DFT results

formula  symmetry  theory  result
SrCd2Si2  I4/mmm  MACE-MPA-0 (machine-learned potential)  unit cell volume 228.0 Å³; number of atoms in the cell 10
Hg2AsI  R3m  PBEsol+D3  cell volume V (hexagonal axes, 12 atoms) 386.2 Å³
BaPtBi3  Pmn21  r2SCAN+rVV10  volume of the conventional unit cell 308.0 Å³; number of atoms in the cell 10; volume per atom 30.80 Å³
BaCuGe  P63/mmc  r2SCAN+rVV10  unit-cell volume (Z = 2) 153.3 Å³; volume per atom 25.55 Å³
Nb2NiSi2  C2/m  BEEF-vdW  volume of the conventional unit cell (10 atoms) 143.5 Å³; volume per atom 14.35 Å³
NaIn2AlF6  Fm-3m  PBEsol  volume of the conventional unit cell 569.2 Å³; number of formula units Z 4
InGa2N3  P3m1  LDA  volume of the conventional unit cell 148.1 Å³; number of formula units Z 2
indium phosphide  P63/mmc  MS2  cell volume (Z = 2) 82.97 Å³; volume per atom 20.74 Å³
SrHOBr  C2/m  MACE-MPA-0+D3(BJ) (machine-learned potential)  cell volume 329.4 Å³; number of formula units Z 4
ordered MgPb3Te2.5S0.5Se  P1  PBEsol  unit cell volume (16 atoms) 470.9 Å³
EuCuBi  P63/mmc  r2SCAN  unit cell volume 156.3 Å³; number of formula units Z 2
AlB2-type TiB2  P6/mmm  r2SCAN  conventional cell volume (Z = 1) 25.53 Å³
Ge3Te4  R-3m  r2SCAN+rVV10  conventional cell volume (hexagonal axes) 575.5 Å³; number of atoms in the cell 21; volume per atom 27.40 Å³
Ca3LaPd2  Pmc21  r2SCAN  unit cell volume 333.8 Å³; number of atoms in the cell 12
alpha-tungsten trioxide  P4/ncc  MACE-MPA-0 (machine-learned potential)  unit cell volume (16 atoms) 230.0 Å³
CsKPbF6  P312  r2SCAN  conventional cell volume 213.6 Å³; number of formula units Z 1